Within r2SCAN meta-GGA, TlSe-type InKS2 is found to have an isochoric heat capacity (50 K) of 33.6 J/(mol K), an isochoric heat capacity (100 K) of 63.2 J/(mol K), an isochoric heat capacity (200 K) of 86.4 J/(mol K), an isochoric heat capacity (298 K) of 93.2 J/(mol K), an isochoric heat capacity (600 K) of 98.0 J/(mol K) and an isochoric heat capacity (1000 K) of 99.2 J/(mol K).
CoGe2Lu2 in #12 was studied in PBEsol, quasi-harmonic to first order, at constant pressure, with the electrons' part, if any, where its heat capacity at constant pressure at 300 K by PBEsol equals 123.0 J/(mol K).
Within r2SCAN meta-GGA, PdSn2Ti8 in #12 is found to have an energy above hull of 64 meV/atom, a cohesive energy of 4.68 eV/atom, a states at Fermi level of 0.86 per eV per atom, an unenhanced Sommerfeld coefficient of 22.2 mJ/(mol K²), a density of 6.21 g/cm³ and a formation energy with spin-orbit coupling of -0.309 eV/atom.
amorphous Si0.82B0.18O1.273N0.424 was studied in r2SCAN+rVV10 (remark: a learned potential made the glass; the cells have voids), where its vibrational entropy at 300 K equals 1.47 k_B per atom and its zero-point energy equals 111 meV/atom.
Within r2SCAN meta-GGA, AlCaO6Te in #163 is found to have an energy above hull of 138 meV/atom, a cohesive energy of 4.89 eV/atom, a states at Fermi level of 0.54 per eV per atom, an unenhanced Sommerfeld coefficient of 11.52 mJ/(mol K²), a density of 4.36 g/cm³ and a formation energy with spin-orbit coupling of -2.103 eV/atom.
Within r2SCAN meta-GGA, ScFe4Ge6 in Fmm2 is found to have an energy above hull of 141 meV/atom, a cohesive energy of 4.26 eV/atom, a states at Fermi level of 0.11 per eV per atom, an unenhanced Sommerfeld coefficient of 3.0 mJ/(mol K²) and a density of 7.13 g/cm³.
Within r2SCAN meta-GGA, TiTa3In2C2 in P3m1 is found to have an energy above hull of 27 meV/atom, a cohesive energy of 6.64 eV/atom, a states at Fermi level of 0.37 per eV per atom, an unenhanced Sommerfeld coefficient of 6.96 mJ/(mol K²), a density of 11.43 g/cm³ and a formation energy with spin-orbit coupling of -0.573 eV/atom.
RhRu7 in Fm-3m was studied in PBEsol+DMFT, where its electronic heat capacity coefficient γ equals 23.576 mJ/(mol K²).